Calculations on a substitutional Co impurity at the Y site in tetragonal Y2O2Te (I4/mmm) (growth conditions giving the lowest defect formation energy) with r2SCAN with HSE06 band edges yield a formation energy (charge -1, Fermi level at VBM) of 2.61 eV and a formation energy (charge -2, Fermi level at VBM) of 4.28 eV.
Calculations on rhombohedral HgTl3Na3Br8 (R-3m) with hybrid DFT (HSE06) yield a computed band gap E_g of 2.69 eV.
With DFT (r2SCAN), we obtain for tetragonal Ag3Zr4 (I4/mmm) a ⟨q_Bader⟩(Ag) of -0.91 e.
Calculations on N-Nb2O5 (+1.5% (100) biaxial strain) with hybrid DFT (HSE06) yield a computed band gap E_g of 3.03 eV. As measured, unstrained Nb2O5 (phase not stated) has a band gap of 3.49 eV.
Calculations on Na4ScNp3S8 (R-3m) with DFT (r2SCAN) yield a spin splitting between the valence band edges of 2.23 eV and an opposite-spin conduction band edge above the CBM of 0.39 eV.
With DFT (r2SCAN), we obtain for monoclinic WCaBa2O6 (C2/m) a highest polar longitudinal optical phonon frequency of 720 cm^-1.
With AM05, we obtain for WC-type ZrSe (P-6m2) an electronic density of states near the Fermi level (within about 0.2 eV) of 0.113 states/eV per atom.
Calculations on a substitutional Al impurity at the Mg site in monoclinic ordered MgSnAs1.5P0.5 (C2) (growth conditions giving the lowest defect formation energy) with r2SCAN+rVV10 with HSE06 band edges yield a ΔH_f (E_F = E_VBM + E_g/2) of 0.34 eV.